r²SCAN gives 119Sn Mössbauer spectroscopy of monoclinic Bi2CoSnO6 in P2_1/c, monoclinic a δ(Sn) relative to CaSnO3 or SnO2 of 0.23 mm/s, a quadrupole splitting (QS) at the Sn site of -0.16 mm/s and an EFG tensor eigenvalue V_zz for Sn of 1.83 ×10²¹ V/m². GGA-PBEsol gives rhombohedral Sc4InY2As7 in R-3m, rhombohedral (at 4.5 gigapascals) a calculated VBM–CBM gap of 0.0 eV. r²SCAN gives MgMn2SbN in P4/mmm an E_f of -0.5 eV atom⁻¹. Measurements on TlReO4 (phase not stated) find a density of 6.89 g/cm³. r2SCAN+rVV10 predicts that tetragonal TlReO4 in I4_1/a, tetragonal has a theoretical density of 7.18 g/cc, an energy relative to competing phases of -154 meV/atom and a cohesive energy per atom of 5.28 eV atom⁻¹. r²SCAN predicts that orthorhombic CuMgO2 in Cmme, orthorhombic has a modulus of the magnesium nuclear quadrupole coupling e²Qq/h of 6.70 MHz and a highest nuclear quadrupole resonance frequency of magnesium of 2.01 MHz. r²SCAN gives orthorhombic SrAuGa2Ge in Imm2, orthorhombic an electronic DOS at the Fermi energy of 0.32 per eV per atom. r²SCAN predicts that LaSc2MgCu4 in R-3m has a reflectivity at 450 nm of 45 %, a reflectivity at 550 nm of 56 %, a reflectivity at 633 nm of 57 % and a reflectivity at 650 nm of 60 %. r2SCAN+rVV10 predicts that monoclinic BiMoS3 in P2_1, monoclinic has an E_f of -0.7 eV atom⁻¹.